Calculated properties

ZrRhSb (P63/mmc)
functional: r2SCANh
ΔE_f: -0.86 eV atom⁻¹

Fd-3m Ge (100)/F-43m InAs (100) stack
functional: r2SCAN+rVV10
minimum distance across the interface d_min: 2.44 Å
dipole-induced potential shift at the interface: -0.675 eV

La4Bi3Te (Pmmm)
functional: hybrid DFT (HSE06)
DOS within ~0.4 eV of E_F: 0.277 states/eV per atom

HfPd2Si2 (I4/mmm)
functional: sX-LDA
DOS within ~0.2 eV of E_F: 0.344 states/eV per atom

Ba2YTiO6 (Fm-3m)
functional: DFT (r2SCAN)
ħω_p: 1.86 eV
rms band velocity at the Fermi level: 2.12 ×10⁵ m/s
ρ·λ: 31.1 ×10⁻¹⁶ Ω m²
degree of transport spin polarisation: -100 %

BaCoCr2O8 (C2/m)
functional: r2SCAN+U
average QTAIM charge of Ba: 1.70 e
average QTAIM charge of Co: 1.56 e
average QTAIM charge of Cr: 2.20 e
average QTAIM charge of O: -0.96 e

CuPt2S4 (P2/m), (10-1) surface
functional: DFT (r2SCAN)
E_surf: 0.79 J/m2

Ruddlesden-Popper SrLa2Al2O7, (103) surface, a half layer of Sr termination above O
functional: DFT (r2SCAN)
depth of empty surface states below the conduction band minimum: 0.23 eV
tensile surface stress τ averaged over in-plane directions: 1.4 N/m

Li4Hf3S8 (R-3m)
functional: DFT (r2SCAN)
E_hull: 33 meV per atom
cohesive energy (E_coh): 4.99 eV atom⁻¹
crystallographic density D_x: 4.52 g cm⁻³
formation energy with SOC: -1.717 eV atom⁻¹

rhombohedral Sb (R-3m), -1.5% biaxial strain in the (10-10) plane
functional: DFT (r2SCAN)
wavenumber of the lowest-lying optical phonon at the Brillouin zone centre (negative if imaginary): 97.73 cm-1

Ti6In2P (P-62m)
functional: DFT (r2SCAN)
average QTAIM charge of Ti: 0.90 e
average QTAIM charge of In: -1.51 e
average QTAIM charge of P: -2.35 e

Cs5CuO2Te (P4/mmm)
functional: DFT (PBEsol)
wavenumber of the lowest-lying optical phonon at the Brillouin zone centre (negative if imaginary): 32.43 cm-1

YP3O9 (yttrium polyphosphate) (Cc)
functional: DFT (r2SCAN)
largest linear electro-optic coefficient: 0.98 pm/V
maximum electro-optic figure of merit n³r: 3.68 pm/V
maximum electro-optic figure of merit n³r/ε (ε along the field): 0.65 pm/V

Ca4IrPd (C2/c), 193Ir Mössbauer spectrum
functional: DFT (r2SCAN)
δ_IS (Ir, rel. to Ir metal): 1.73 mm/s

Ba2RhO5 (Pnma)
functional: DFT (r2SCAN)
electron band mass: 12.00 m₀

Si (111) contacted by YB2
functional: DFT (r2SCAN)
interface energy per unit area: 0.78 J/m2

CaAcAgTe3 (P21/m), N-for-Te substitution (N_Te), site 2e at 0.57 0.25 0.34
functional: hybrid DFT (HSE06)
charge-state transition level (+/-) referenced to the VBM: 0.36 eV
charge-state transition level (+/-) under the CBM: 1.12 eV

La6AuZn5 (Immm)
functional: DFT (r2SCAN)
ħω_p: 3.23 eV
rms band velocity at the Fermi level: 3.25 ×10⁵ m/s
ρ·λ: 18.2 ×10⁻¹⁶ Ω m²
minimum plasma frequency: 2.84 eV
maximum plasma frequency: 3.49 eV
product of resistivity and electron mean free path along the most favourable axis: 16.1 ×10⁻¹⁶ Ω m²

1T-platinum disulphide, Pt 4f level, reference: platinum, in space group 225
functional: DFT (r2SCAN)
binding energy with respect to the top of the valence band: 73.18 eV
ΔBE: 2.11 eV
core-level shift in the initial-state approximation: 1.09 eV
screening contribution to the core-level shift: 1.02 eV

Li3CuF7 (Cm)
functional: r2SCAN shifted to the HSE06 gap
refractive index n (λ → ∞): 2.52
high-frequency dielectric constant ε_∞: 6.33
589 nm refractive index: 1.70
birefringence in the long-wavelength limit: 1.385
birefringence at 589 nm: 0.440
photon energy at which the direct absorption coefficient reaches 1 μm⁻¹: 0.99 eV

Cs2RbYF6 (Fm-3m)
functional: DFT (r2SCAN)
remark: has imaginary modes
high-frequency dielectric constant ε_∞: 2.12
refraction index: 1.45
n_max − n_min: 0.000
sub-gap reflectivity R: 0.034
optical polarizability: 14.6 Å³ per formula unit
highest longitudinal-optic (LO) polar mode frequency: 468 cm-1

amorphous SrTiO3, Al-for-Ti substitution (Al_Ti), mean over sites
functional: hybrid DFT (HSE06)
remark: this method missed its lab check; a learned potential made the glass; often inside a band
vertical defect level above E_v, charge state -1 to 0: -0.02 eV
vertical charge transition level below the CBM, charge -1 to 0: 4.87 eV

ZrTiSbP (P63mc)
functional: DFT (r2SCAN)
remark: metallic, and in good metals electrons carry most of the heat
Wiedemann–Franz electronic thermal conductivity at 300 K: 22 W m⁻¹ K⁻¹
B/G ratio: 1.61
longitudinal elastic wave velocity (v_l): 5.97 km s⁻¹
S-wave velocity V_S: 3.48 km s⁻¹
average acoustic velocity: 3.86 km s⁻¹
characteristic Debye temperature Θ: 426 K
minimum lattice contribution to the thermal conductivity: 0.99 W m⁻¹ K⁻¹

InTiGa2 (P4/mmm)
functional: DFT (r2SCAN)
volume per atom: 17.4 Å³/atom